First-principles data

rhombohedral BiAlO₃ (No. 148) was studied in r2SCAN+rVV10, where its constant-volume specific heat capacity at 298 K equals 0.318 J g⁻¹ K⁻¹.
ceria (CeO₂) (No. 225) was studied in r2SCAN, where its constant-volume specific heat capacity at 298 K equals 0.359 J g⁻¹ K⁻¹.
Within r2SCAN+U, monoclinic Ge₂V₂O₇ (No. 15) is found to have a constant-volume specific heat capacity at 298 K of 0.546 J g⁻¹ K⁻¹.
Within r2SCAN, half-Heusler NbIrSn is found to have a constant-volume specific heat capacity at 298 K of 0.175 J g⁻¹ K⁻¹.
trigonal La₃Ga₅SiO₁₄ (No. 143) was studied in r2SCAN, where its constant-volume specific heat capacity at 298 K equals 0.425 J g⁻¹ K⁻¹.
Within r2SCAN+U, Sr6Ni5O15 (R32) is found to have a constant-volume specific heat capacity at 298 K of 0.478 J g⁻¹ K⁻¹.
triclinic C₈H₁₀MnN₁₂ (No. 2) was studied in r2SCAN+rVV10, where its constant-volume specific heat capacity at 298 K equals 1.01 J g⁻¹ K⁻¹.
tetragonal Ag₂HgGeS₄ (No. 121) was studied in r2SCAN, where its constant-volume specific heat capacity at 298 K equals 0.299 J g⁻¹ K⁻¹.
Within r2SCAN, hexagonal La₃NiAlS₇ (No. 173) is found to have a constant-volume specific heat capacity at 298 K of 0.375 J g⁻¹ K⁻¹.
alpha-VO(TeO₃) was studied in r2SCAN+U, where its constant-volume specific heat capacity at 298 K equals 0.460 J g⁻¹ K⁻¹.
Within r2SCAN, HfTiO4 (P1) is found to have a constant-volume specific heat capacity at 298 K of 0.386 J g⁻¹ K⁻¹.
hexagonal La₃CuSiSe₇ (No. 173) was studied in r2SCAN+rVV10, where its constant-volume specific heat capacity at 298 K equals 0.266 J g⁻¹ K⁻¹.
tetragonal CaAu₂O₄ (No. 88) was studied in r2SCAN, where its constant-volume specific heat capacity at 298 K equals 0.273 J g⁻¹ K⁻¹.
monoclinic Cu₂CdGeTe₂S₂ (No. 5) was studied in r2SCAN, where its constant-volume specific heat capacity at 298 K equals 0.298 J g⁻¹ K⁻¹.
Within r2SCAN+rVV10, tetragonal ordered Mg₀.₅Cd₀.₅Te (No. 115) is found to have a constant-volume specific heat capacity at 298 K of 0.244 J g⁻¹ K⁻¹.
Ca2FeAlO5 (Ima2) was studied in r2SCAN+U, where its constant-volume specific heat capacity at 298 K equals 0.706 J g⁻¹ K⁻¹.
CuCd2InS4 (I-42m) was studied in r2SCAN, where its constant-volume specific heat capacity at 298 K equals 0.347 J g⁻¹ K⁻¹.
Within r2SCAN+rVV10, AgZnGaSe3 (Cm) is found to have a constant-volume specific heat capacity at 298 K of 0.296 J g⁻¹ K⁻¹.
monoclinic Ba₂MgO₃ (No. 15) was studied in r2SCAN, where its constant-volume specific heat capacity at 298 K equals 0.369 J g⁻¹ K⁻¹.
Within r2SCAN+rVV10, monoclinic Sr₂ZnBiP (No. 11) is found to have a constant-volume specific heat capacity at 298 K of 0.248 J g⁻¹ K⁻¹.
orthorhombic Zn(H₂PO₂)₂ (No. 51) was studied in r2SCAN+rVV10, where its constant-volume specific heat capacity at 298 K equals 0.744 J g⁻¹ K⁻¹.
CdCl2-type CdBr₂ (No. 166) was studied in r2SCAN+rVV10, where its constant-volume specific heat capacity at 298 K equals 0.268 J g⁻¹ K⁻¹.
tetragonal Ba₄BiSbO (No. 107) was studied in r2SCAN+rVV10, where its constant-volume specific heat capacity at 298 K equals 0.189 J g⁻¹ K⁻¹.
tetragonal Cs₂CaEuBi₂ (No. 115) was studied in r2SCAN+rVV10, where its constant-volume specific heat capacity at 298 K equals 0.168 J g⁻¹ K⁻¹.
Within r2SCAN, orthorhombic KNaGeO₃ (No. 33) is found to have a constant-volume specific heat capacity at 298 K of 0.656 J g⁻¹ K⁻¹.
Within r2SCAN+U, BaDyFe4O7 (P1) is found to have a constant-volume specific heat capacity at 298 K of 0.421 J g⁻¹ K⁻¹.
Within r2SCAN+U, tetragonal NiAsO₄ (No. 109) is found to have a constant-volume specific heat capacity at 298 K of 0.530 J g⁻¹ K⁻¹.
tetragonal La₅InS₈ (No. 82) was studied in r2SCAN, where its constant-volume specific heat capacity at 298 K equals 0.310 J g⁻¹ K⁻¹.
CrTiO3 (P1) was studied in r2SCAN+U, where its constant-volume specific heat capacity at 298 K equals 0.619 J g⁻¹ K⁻¹.
orthorhombic Hg(NH₂)Cl (No. 51) was studied in r2SCAN+rVV10, where its constant-volume specific heat capacity at 298 K equals 0.291 J g⁻¹ K⁻¹.
Within r2SCAN+U, tetragonal MnGa₂O₄ (No. 82) is found to have a constant-volume specific heat capacity at 298 K of 0.509 J g⁻¹ K⁻¹.
monoclinic Co(BF₄)₂ (No. 15) was studied in r2SCAN+U+rVV10, where its constant-volume specific heat capacity at 298 K equals 0.806 J g⁻¹ K⁻¹.